| formula | symmetry | method | result |
|---|---|---|---|
| rhombohedral Ir-Co compound Ir3Co2 | R-3m | PBEsol+DMFT | linear specific heat coefficient γ 40.290 mJ/(mol K²) |
| AgAlSnSe4 | I-4 | r2SCAN+rVV10 | lattice vibrational entropy at 50 K 48.3 J/(mol K); lattice vibrational entropy at 100 K 112.7 J/(mol K); lattice vibrational entropy at 200 K 207.2 J/(mol K); lattice vibrational entropy at 298 K 270.9 J/(mol K); lattice vibrational entropy at 600 K 388.5 J/(mol K); lattice vibrational entropy at 1000 K 476.7 J/(mol K) |